First-principles data

Q: What does vdW-DF2 give for GaBiO2S (P4mm, no. 99)?
A: The cell volume V (5 atoms) is 89.42 Å³.

Q: What does DFT (r2SCAN) give for WVSiC3 (Cm, no. 8)?
A: The cell volume V is 138.1 Å³ and the number of formula units Z is 2.

Task: estimate the DFT (r2SCAN) result for NbZr2Ge2 (P4/mbm, no. 127).
Answer: cell volume V 184.9 Å³ and number of formula units Z 2

Q: What does DFT (r2SCAN) give for lutetium(III) selenide (Lu2Se3) (Immm, no. 71)?
A: The cell volume V (10 atoms) is 273.5 Å³.

Q: What does HSEsol give for Cu3K2RbP2 (R-3m, no. 166)?
A: The cell volume V (hexagonal axes) is 560.2 Å³ and the number of atoms in the cell is 24.

Q: What does r2SCAN+rVV10 give for Mn2MgSb2 (P-3m1, no. 164)?
A: The cell volume V (5 atoms) is 118.9 Å³ and the volume per atom is 23.78 Å³.

Task: estimate the PET-OMat-S (machine-learned potential) result for FeAs4 (C2/c, no. 15).
Answer: cell volume V 740.4 Å³ and number of formula units Z 8

Q: What does PBE+D3(BJ) give for germanium carbide (GeC) (P63/mmc, no. 194)?
A: The cell volume V is 63.23 Å³ and the number of formula units Z is 2.

Task: estimate the DFT (PBEsol) result for GaZnY2 (Immm, no. 71).
Answer: cell volume V 174.9 Å³ and number of formula units Z 2

Q: What does r2SCAN+SOC give for CuSb2 (Pnnm, no. 58)?
A: The cell volume V (6 atoms) is 138.9 Å³.

Task: estimate the hybrid DFT (HSE06) result for CsScS2 (R3m).
Answer: cell volume V (hexagonal axes) 310.9 Å³ and number of formula units Z 3

Task: estimate the DFT (PBE) result for Cu2MgO3 (Cmc21, no. 36).
Answer: cell volume V (24 atoms) 287.3 Å³

Q: What does DFT (r2SCAN) give for KCo2F7 (P21/c)?
A: The cell volume V (20 atoms) is 277.6 Å³.

Q: What does DFT (r2SCAN) give for Pt3Ni2La (P6/mmm, no. 191)?
A: The cell volume V (Z = 1) is 101.0 Å³.

Q: What does DFT (PBE) give for GeAs2S4 (Pnma, no. 62)?
A: The cell volume V (Z = 4) is 646.9 Å³.

Task: estimate the r2SCAN-L result for GaInN2 (R3m, no. 160).
Answer: cell volume V (hexagonal axes) 327.1 Å³, number of formula units Z 6 and volume per atom 13.63 Å³

Q: What does DFT (r2SCAN) give for LiNaTeF6 (P42nm, no. 102)?
A: The cell volume V (Z = 2) is 242.3 Å³.

Task: estimate the DFT (r2SCAN) result for Rh3HfC (Pm-3m, no. 221).
Answer: cell volume V 68.50 Å³ and number of atoms in the cell 5

Task: estimate the r2SCAN+rVV10 result for Mo6InSe4S4 (P1, no. 1).
Answer: cell volume V (15 atoms) 295.7 Å³

Task: estimate the DFT (r2SCAN) result for Ca2Al2Ge2Te (P63/mmc).
Answer: cell volume V 342.6 Å³, number of atoms in the cell 14 and volume per atom 24.47 Å³

Q: What does hybrid DFT (HSE06) give for Cs16Ag7Bi8InBr48 (R-3)?
A: The cell volume V (hexagonal axes, Z = 3) is 9122 Å³.

Task: estimate the DFT (r2SCAN) result for In4Cs4PoTe3 (I4mm, no. 107).
Answer: cell volume V (24 atoms) 1071 Å³

Q: What does DFT (r2SCAN) give for K4As2O7I2 (C2, no. 5)?
A: The cell volume V is 713.4 Å³ and the number of formula units Z is 2.

Task: estimate the rev-vdW-DF2 result for magnesium telluride (MgTe) (P-3m1, no. 164).
Answer: cell volume V 132.6 Å³ and number of formula units Z 2

Q: What does PET-MAD-S 1.6 (machine-learned potential) give for Sb (Fm-3m)?
A: The cell volume V is 108.5 Å³ and the number of atoms in the cell is 4.

Q: What does DFT (PBE) give for B1 indium nitride?
A: The cell volume V is 104.7 Å³ and the number of formula units Z is 4.

Q: What does DFT (r2SCAN) give for Cu2ReO3(CN)3 (R3)?
A: The cell volume V (hexagonal axes, Z = 3) is 634.3 Å³.

Task: estimate the SevenNet-l3i5 (machine-learned potential) result for copper stannate (CuSnO3) (R32, no. 155).
Answer: cell volume V (hexagonal axes) 352.1 Å³ and number of atoms in the cell 30

Q: What does vdW-DF-C09 give for sulfur (S) (Pm-3m, no. 221)?
A: The cell volume V (1 atom) is 16.86 Å³ and the volume per atom is 16.86 Å³.

Q: What does DFT (r2SCAN) give for PbPt24Ni6Y (P4/mmm, no. 123)?
A: The cell volume V (Z = 1) is 484.5 Å³ and the volume per atom is 15.14 Å³.

Q: What does LAK give for AlAgSeS (Cc, no. 9)?
A: The cell volume V is 382.1 Å³, the number of atoms in the cell is 16 and the volume per atom is 23.88 Å³.

Q: What does r2SCAN+D4 give for CdCl2-type cadmium bromide?
A: The cell volume V (hexagonal axes, Z = 3) is 264.0 Å³.